First-principles data

compound  symmetry  case  method  result
MnPd₃Au₂ intermetallic  No. 65  -  r2SCAN  PDOS(E_F) of manganese 3d orbitals per eV per atom of Mn 0.099; PDOS(E_F) of palladium 4d orbitals per eV per atom of Pd 0.17; PDOS(E_F) of gold 5d orbitals per eV per atom of Au 0.12
Ba₃OTe₂  No. 62  at 300 K  r2SCAN+rVV10  κ_ph 1.2 W/mK; isotopically pure κ_ph 1.2 W/mK; lattice contribution to the thermal conductivity with 100 nm grains 0.94 W/mK; lattice component of thermal diffusivity 1.1 mm²/s; C_V/V 1.10 MJ/(m³ K); heat-capacity-weighted relative anharmonic linewidth (% of phonon frequency) 2.3
MgCrZn₄ intermetallic  No. 216  -  r2SCAN  nearest-neighbour Zn–Zn distance 2.52 Å; Cr–Zn nearest-neighbor distance 2.96 Å; Mg–Zn nearest-neighbor distance 2.96 Å
C₁₁H₁₆Cl₃N₅Pd  No. 2  Se dopant on a Cl site, site 2i at 0.05 0.89 0.79  r2SCAN+rVV10 with HSE06 band edges  N_unpaired (q = +1) 2; N_unpaired (q = 0) 1; N_unpaired (q = -1) 0.00